DFT results

1. CaNi2Si3 in No. 99: r²SCAN ρ 4.45 g/cm3, cohesive energy per atom 4.74 eV/atom, density of states at the Fermi level 0.42 per eV per atom
2. TcAs in No. 62: r²SCAN ρ 9.40 g/cm3, decomposition energy (negative if stable) 30 meV/atom, cohesive energy per atom 4.80 eV/atom, density of states at the Fermi level 0.90 per eV per atom